When Fe$_{6}$Al$_{2}$B (P-62m, #189) is calculated with DFT-r2SCAN, the unit cell volume is 103.4 Å³ and the number of atoms in the cell is 9.
When AgAsO$_{3}$ (R3m, #160) is calculated with rSCAN, the unit cell volume (hexagonal axes) is 215.3 Å³ and the number of formula units Z is 3.